Crystal; Space group; System; Method; Remark; Result
GdBi2O4Br; P4/mmm; at 300 K; r2SCAN meta-GGA; -; "phonon thermal conductivity (κph) 6.6 W/mK; isotope-pure lattice thermal conductivity (LTC) 6.6 W/mK; lattice thermal conductivity κL for 100 nm grains 4.7 W/mK; lattice thermal diffusivity αL 3.3 mm²/s; isochoric heat capacity Cv 2.02 MJ/(m³ K); heat-capacity-weighted relative anharmonic linewidth (% of phonon frequency) 2.8"
Mg2CoV2O8; Cmce; at T = 600 K; r2SCAN+U; -; "phonon thermal conductivity (κph) 4.1 W/mK; isotope-pure lattice thermal conductivity (LTC) 4.1 W/mK; lattice thermal conductivity κL for 100 nm grains 3.2 W/mK; lattice thermal diffusivity αL 1.2 mm²/s; isochoric heat capacity Cv 3.41 MJ/(m³ K); heat-capacity-weighted relative anharmonic linewidth (% of phonon frequency) 3.7"
RbRa2Ni2F9; R3m; at T = 300 K; r2SCAN+U; -; "phonon thermal conductivity (κph) 1.3 W/mK; isotope-pure lattice thermal conductivity (LTC) 1.3 W/mK; lattice thermal conductivity κL for 100 nm grains 1.1 W/mK; lattice thermal diffusivity αL 0.54 mm²/s; isochoric heat capacity Cv 2.46 MJ/(m³ K); heat-capacity-weighted relative anharmonic linewidth (% of phonon frequency) 4.3"
Sr4Te3Se; P2/c; at 600 K; r2SCAN+rVV10; -; "lattice thermal conductivity κL in the a direction 2.8 W/mK; b-axis lattice thermal conductivity 2.6 W/mK; phonon thermal conductivity parallel to c 2.7 W/mK"
PbSb2O6-type CaSb2O6; P-31m; at T = 600 K; r2SCAN meta-GGA; -; "lattice thermal conductivity κL in the a direction 7.7 W/mK; b-axis lattice thermal conductivity 7.7 W/mK; phonon thermal conductivity parallel to c 2.9 W/mK"
Mg3Te2Se; Cc; at T = 300 K; r2SCAN+rVV10; -; "phonon thermal conductivity (κph) 8.6 W/mK; isotope-pure lattice thermal conductivity (LTC) 8.9 W/mK; lattice thermal conductivity κL for 100 nm grains 4.1 W/mK; lattice thermal diffusivity αL 6.8 mm²/s; isochoric heat capacity Cv 1.26 MJ/(m³ K); heat-capacity-weighted relative anharmonic linewidth (% of phonon frequency) 0.77"
BaSnS2; Pm; at T = 300 K; r2SCAN+rVV10; -; "lattice thermal conductivity κL in the a direction 2.4 W/mK; b-axis lattice thermal conductivity 3.1 W/mK; phonon thermal conductivity parallel to c 2.8 W/mK"
Cr2Se3; P-31c; at 300 K; r2SCAN meta-GGA; "metallic, and in good metals electrons carry most of the heat; the lattice part leaves out scattering by electrons, so may be too high"; "phonon thermal conductivity (κph) 6.7 W/mK; isotope-pure lattice thermal conductivity (LTC) 6.8 W/mK; lattice thermal conductivity κL for 100 nm grains 4.1 W/mK; lattice thermal diffusivity αL 3.5 mm²/s; isochoric heat capacity Cv 1.89 MJ/(m³ K); heat-capacity-weighted relative anharmonic linewidth (% of phonon frequency) 0.88"
Li2Ti6O13; C2/m; at T = 300 K; r2SCAN meta-GGA; -; "phonon thermal conductivity (κph) 5.0 W/mK; isotope-pure lattice thermal conductivity (LTC) 5.0 W/mK; lattice thermal conductivity κL for 100 nm grains 3.8 W/mK; lattice thermal diffusivity αL 2.0 mm²/s; isochoric heat capacity Cv 2.46 MJ/(m³ K); heat-capacity-weighted relative anharmonic linewidth (% of phonon frequency) 3.5"
Mg2OSe; Pmmn; at 600 K; r2SCAN meta-GGA; -; "lattice thermal conductivity κL in the a direction 3.2 W/mK; b-axis lattice thermal conductivity 5.7 W/mK; phonon thermal conductivity parallel to c 2.8 W/mK"
BiNi2BP2O10; P21/m; at T = 600 K; r2SCAN+U; -; "phonon thermal conductivity (κph) 1.9 W/mK; isotope-pure lattice thermal conductivity (LTC) 1.9 W/mK; lattice thermal conductivity κL for 100 nm grains 1.6 W/mK; lattice thermal diffusivity αL 0.57 mm²/s; isochoric heat capacity Cv 3.32 MJ/(m³ K); heat-capacity-weighted relative anharmonic linewidth (% of phonon frequency) 4.6"
CsRbCa2Bi2; P4mm; at 600 K; r2SCAN+rVV10; -; "phonon thermal conductivity (κph) 0.65 W/mK; isotope-pure lattice thermal conductivity (LTC) 0.66 W/mK; lattice thermal conductivity κL for 100 nm grains 0.56 W/mK; lattice thermal diffusivity αL 0.68 mm²/s; isochoric heat capacity Cv 0.95 MJ/(m³ K); heat-capacity-weighted relative anharmonic linewidth (% of phonon frequency) 4.7"
Hf(SO4)2; Pnma; at T = 300 K; r2SCAN meta-GGA; -; phonon thermal conductivity parallel to c 1.1 W/mK
Na5GeP3; P21/c; at T = 300 K; r2SCAN meta-GGA; -; "lattice thermal conductivity κL in the a direction 0.98 W/mK; b-axis lattice thermal conductivity 0.78 W/mK; phonon thermal conductivity parallel to c 0.86 W/mK"
CoPt3O6; Cmmm; at T = 300 K; r2SCAN+U; -; "phonon thermal conductivity (κph) 30 W/mK; isotope-pure lattice thermal conductivity (LTC) 30 W/mK; lattice thermal conductivity κL for 100 nm grains 14 W/mK; lattice thermal diffusivity αL 11 mm²/s; isochoric heat capacity Cv 2.70 MJ/(m³ K); heat-capacity-weighted relative anharmonic linewidth (% of phonon frequency) 0.83"
B19 VPt; Pmma; at T = 600 K; r2SCAN meta-GGA; "metallic, and in good metals electrons carry most of the heat; by r2SCAN, their part is 27 W/(m K) at 300 K; the lattice part leaves out scattering by electrons, so may be too high"; "lattice thermal conductivity κL in the a direction 5.7 W/mK; b-axis lattice thermal conductivity 13 W/mK; phonon thermal conductivity parallel to c 4.8 W/mK"
GdOCl; P4/nmm; at T = 300 K; r2SCAN meta-GGA; -; "lattice thermal conductivity κL in the a direction 7.3 W/mK; b-axis lattice thermal conductivity 7.3 W/mK; phonon thermal conductivity parallel to c 1.5 W/mK"
CuSn2As3; Cc; at T = 600 K; r2SCAN+rVV10; "metallic, and in good metals electrons carry most of the heat; the lattice part leaves out scattering by electrons, so may be too high"; "phonon thermal conductivity (κph) 5.3 W/mK; isotope-pure lattice thermal conductivity (LTC) 5.4 W/mK; lattice thermal conductivity κL for 100 nm grains 3.0 W/mK; lattice thermal diffusivity αL 3.3 mm²/s; isochoric heat capacity Cv 1.62 MJ/(m³ K); heat-capacity-weighted relative anharmonic linewidth (% of phonon frequency) 2.8"
CuInW2O8; C2/c; at T = 600 K; r2SCAN meta-GGA; -; "lattice thermal conductivity κL in the a direction 1.7 W/mK; b-axis lattice thermal conductivity 1.3 W/mK; phonon thermal conductivity parallel to c 2.6 W/mK"
RhAsP; P21/c; at T = 300 K; r2SCAN meta-GGA; -; "phonon thermal conductivity (κph) 37 W/mK; isotope-pure lattice thermal conductivity (LTC) 37 W/mK; lattice thermal conductivity κL for 100 nm grains 16 W/mK; lattice thermal diffusivity αL 17 mm²/s; isochoric heat capacity Cv 2.23 MJ/(m³ K); heat-capacity-weighted relative anharmonic linewidth (% of phonon frequency) 0.30"
ZnMnGa4Se8; P-4; at T = 300 K; r2SCAN+rVV10; -; "lattice thermal conductivity κL in the a direction 6.0 W/mK; b-axis lattice thermal conductivity 6.0 W/mK; phonon thermal conductivity parallel to c 7.7 W/mK"
Ba3Hf2O5S2; I4/mmm; at 300 K; r2SCAN meta-GGA; -; "lattice thermal conductivity κL in the a direction 5.9 W/mK; b-axis lattice thermal conductivity 5.9 W/mK; phonon thermal conductivity parallel to c 2.4 W/mK"
SrCaMgBi2; Cmc21; at 300 K; r2SCAN+rVV10; -; "phonon thermal conductivity (κph) 1.6 W/mK; isotope-pure lattice thermal conductivity (LTC) 1.6 W/mK; lattice thermal conductivity κL for 100 nm grains 1.1 W/mK; lattice thermal diffusivity αL 1.3 mm²/s; isochoric heat capacity Cv 1.23 MJ/(m³ K); heat-capacity-weighted relative anharmonic linewidth (% of phonon frequency) 2.0"
double perovskite La2CoFeO6; R-3; at T = 600 K; r2SCAN+U; -; "lattice thermal conductivity κL in the a direction 1.8 W/mK; b-axis lattice thermal conductivity 1.8 W/mK; phonon thermal conductivity parallel to c 1.9 W/mK"
Al5As3S3; Pmm2; at T = 300 K; r2SCAN meta-GGA; -; "lattice thermal conductivity κL in the a direction 34 W/mK; b-axis lattice thermal conductivity 13 W/mK; phonon thermal conductivity parallel to c 19 W/mK"
Ag2Ta4O11; R-3c; at T = 300 K; r2SCAN meta-GGA; -; "phonon thermal conductivity (κph) 1.5 W/mK; isotope-pure lattice thermal conductivity (LTC) 1.5 W/mK; lattice thermal conductivity κL for 100 nm grains 1.5 W/mK; lattice thermal diffusivity αL 0.57 mm²/s; isochoric heat capacity Cv 2.67 MJ/(m³ K); heat-capacity-weighted relative anharmonic linewidth (% of phonon frequency) 7.4"
Hf3O3N2; Cm; at T = 600 K; r2SCAN meta-GGA; -; "phonon thermal conductivity (κph) 6.8 W/mK; isotope-pure lattice thermal conductivity (LTC) 6.8 W/mK; lattice thermal conductivity κL for 100 nm grains 4.3 W/mK; lattice thermal diffusivity αL 2.5 mm²/s; isochoric heat capacity Cv 2.74 MJ/(m³ K); heat-capacity-weighted relative anharmonic linewidth (% of phonon frequency) 3.4"
RbZn(HSeO3)2Cl; P2/c; at T = 300 K; r2SCAN meta-GGA; -; "lattice thermal conductivity κL in the a direction 1.3 W/mK; phonon thermal conductivity parallel to c 1.6 W/mK"
Fe2PdO5; C2/c; at 600 K; r2SCAN+U; -; "phonon thermal conductivity (κph) 4.9 W/mK; isotope-pure lattice thermal conductivity (LTC) 4.9 W/mK; lattice thermal conductivity κL for 100 nm grains 3.8 W/mK; lattice thermal diffusivity αL 1.4 mm²/s; isochoric heat capacity Cv 3.60 MJ/(m³ K); heat-capacity-weighted relative anharmonic linewidth (% of phonon frequency) 3.4"
MgSn(PO4)2; C2/m; at T = 300 K; r2SCAN meta-GGA; -; "lattice thermal conductivity κL in the a direction 8.3 W/mK; b-axis lattice thermal conductivity 11 W/mK; phonon thermal conductivity parallel to c 5.3 W/mK"
MgMnIn4Se8; R3m; at T = 300 K; r2SCAN+rVV10; -; "phonon thermal conductivity (κph) 2.9 W/mK; isotope-pure lattice thermal conductivity (LTC) 2.9 W/mK; lattice thermal conductivity κL for 100 nm grains 1.5 W/mK; lattice thermal diffusivity αL 1.9 mm²/s; isochoric heat capacity Cv 1.55 MJ/(m³ K); heat-capacity-weighted relative anharmonic linewidth (% of phonon frequency) 3.0"
BaAs2O6; P-31m; at T = 600 K; r2SCAN meta-GGA; -; "lattice thermal conductivity κL in the a direction 6.8 W/mK; b-axis lattice thermal conductivity 6.8 W/mK; phonon thermal conductivity parallel to c 2.6 W/mK"